Computed values

| Crystal | Symmetry | Case | Method | Remark | Result |
|---|---|---|---|---|---|
| hexagonal ScAuZn | P-62m | - | r2SCAN meta-GGA | - | interband ε2 (3 eV) 10; interband ε2 (5 eV) 7.7 |
| Au3VTe4 | P-43m | - | PET-OMAD-S+D3(BJ) (machine-learned potential) | - | bulk modulus 25 GPa |
| Ba2SrHf2O7 | I4/mmm | electrons | r²SCAN + spin-orbit coupling | - | Seebeck coefficient at 600 K (doping 1e+18 per cm³) -672 μV/K; Seebeck coefficient at 600 K (doping 1e+19 per cm³) -474 μV/K; Seebeck coefficient at 600 K (doping 1e+20 per cm³) -279 μV/K; Seebeck coefficient at 600 K (doping 1e+21 per cm³) -90 μV/K |
| amorphous Al39B22Ca20Si19 oxide | - | - | r²SCAN+rVV10 | a learned potential made the glass | density 2.709 g/cm³; Young's modulus 83.468 GPa; mean coordination of the cations 4.435; mean bond length 1.877 Å; formation energy -3.077 eV/atom |